First-principles data

monoclinic Sn3AsSCl (space group #11) by r²SCAN+rVV10 → electronic density of states at the Fermi level N(E_F) 0.006 per eV per atom
orthorhombic Ca4CuAu3 (space group #25) by r2SCAN meta-GGA → electronic density of states at the Fermi level N(E_F) 0.59 per eV per atom
Hf2CuAs3 (space group P-4m2) by r2SCAN meta-GGA → electronic density of states at the Fermi level N(E_F) 0.32 per eV per atom
tetragonal Sc2Mg2Ag (space group #139) by r2SCAN meta-GGA → electronic density of states at the Fermi level N(E_F) 0.68 per eV per atom
cubic HfRhPdZn (space group #216) by r2SCAN meta-GGA → electronic density of states at the Fermi level N(E_F) 0.56 per eV per atom
Ba7Nb6O21 (space group R-3m) by r2SCAN meta-GGA → electronic density of states at the Fermi level N(E_F) 0.12 per eV per atom
tetragonal Ti5NbIn2 (space group #139) by r2SCAN meta-GGA → electronic density of states at the Fermi level N(E_F) 0.72 per eV per atom
Ti2NbNi (space group P4/mmm) by r2SCAN meta-GGA → electronic density of states at the Fermi level N(E_F) 1.11 per eV per atom
Mn2AgAu8 (space group C2/m) by r2SCAN meta-GGA → electronic density of states at the Fermi level N(E_F) 0.32 per eV per atom
Nd3Mn4Sn4 (space group Immm) by r2SCAN meta-GGA → electronic density of states at the Fermi level N(E_F) 0.52 per eV per atom
InGa6Sn2 (space group C2/m) by r2SCAN meta-GGA → electronic density of states at the Fermi level N(E_F) 0.36 per eV per atom
monoclinic AgPdSe4 (space group #13) by r2SCAN meta-GGA → electronic density of states at the Fermi level N(E_F) 0.69 per eV per atom
MgAu2 (space group Cmcm) by r2SCAN meta-GGA → electronic density of states at the Fermi level N(E_F) 0.28 per eV per atom
orthorhombic CrZn5 (space group #65) by r2SCAN meta-GGA → electronic density of states at the Fermi level N(E_F) 0.32 per eV per atom
rhombohedral Ca4PtAgAu2 (space group #166) by r2SCAN meta-GGA → electronic density of states at the Fermi level N(E_F) 0.69 per eV per atom
Ca2Au3Al (space group Cm) by r2SCAN meta-GGA → electronic density of states at the Fermi level N(E_F) 0.50 per eV per atom